Within r2SCAN, Al1 Cu2 In1 S2 Se2 [P1] (remark: signs depend on the cell's orientation) is found to have a frequency-doubling coefficient d31 of 21.1 pm/V, a frequency-doubling coefficient d11 of 18.1 pm/V, a frequency-doubling coefficient d32 of -17.5 pm/V, a frequency-doubling coefficient d13 of 14.3 pm/V, a frequency-doubling coefficient d22 of -10.8 pm/V and a frequency-doubling coefficient d23 of -8.84 pm/V.
As1 Ca4 O1 Sb1 [I4mm] was studied in r2SCAN (remark: signs depend on the cell's orientation), where its frequency-doubling coefficient d33 equals 4.19 pm/V and its frequency-doubling coefficient d31 equals -2.64 pm/V.